First-principles data

- NbNi2 (space group Immm): SOGGA volume of the unit cell 75.10 Å³, number of formula units Z 2
- Al₅AuPtSr (space group Imm2): r²SCAN+D3(BJ)-ATM unit-cell volume 304.1 Å³, number of formula units Z 2, volume per atom 19.01 Å³